DFT results

Crystal & Symmetry & Method & Result \\
\hline
PbSrS2 & P4/mmm & PET-OMat-S (machine-learned potential) & volume of the unit cell 110.0 Å³; number of formula units Z 1 \\
NiGeB2O6 & R-3 & r²SCAN+U+rVV10 & volume of the unit cell (hexagonal axes, 30 atoms) 255.3 Å³; volume per atom 8.510 Å³ \\